Calculated properties

WPt (space group Pmma) / r²SCAN / formation energy per atom -0.24 eV per atom
Li5Ni8Al5O18 (space group Pm) / r2SCAN+U / formation energy per atom -2.20 eV per atom
intermetallic TiCo2Mn (space group Fm-3m, no. 225) / DFT-LDA / wavenumber of the lowest-lying optical phonon at the Brillouin zone centre (negative if imaginary) 227.3 cm-1
brannerite-type ZnV2O6 (space group C2/m) / GGA-PBEsol / formation energy per atom -2.17 eV per atom
hexagonal La2O2S (space group P-3m1, no. 164), (0001)-plane biaxial strain: +2.4%, cell clamped out of plane / r²SCAN / calculated band gap E_g 3.34 eV
CaAl2C2 (calcium aluminum carbide) (space group P-3m1, no. 164) / GGA-PBEsol / V/N 12.9 Å³ per atom
SrI2 (strontium iodide) (space group Pnma, no. 62) / GGA-PBE / crystallographic density D_x 4.21 g/cm³ / decomposition energy (negative if stable) 13 meV/atom / cohesive energy per atom 3.13 eV per atom [experimental value: SrI2 (Pbca): density 4.55 g/cm³, cohesive energy 3.23 eV per atom (heats of formation)]
rock-salt LaTe (space group Fm-3m), -4.5% biaxial strain in the (111) plane / GGA-PBEsol / density of states N(E) averaged over approximately E_F ± 0.2 eV 0.601 states/eV per atom / ⟨v_F⟩ 6.855 10⁵ m/s / free-carrier plasma energy averaged over all directions 4.942 eV / ab-plane unscreened plasma frequency 4.950 eV / c-axis Drude plasma frequency 4.926 eV / bulk resistivity × MFP, directional mean 14.78 10⁻¹⁶ Ω m²